Simulation summary

Mn2PtN in Pmmn, no. 59
functional: r2SCAN
net magnetic moment μ: 0.00 μ_B/atom

Sc6RhIn3 in P2_1/m, no. 11
functional: r2SCAN
net magnetic moment μ: 0.00 μ_B/atom

Mo5CrSi2 in P-4m2, no. 115
functional: r2SCAN
net magnetic moment μ: 0.09 μ_B/atom

V(AsO4)F in Pna21
functional: r2SCAN+U+rVV10
net magnetic moment μ: 0.14 μ_B/atom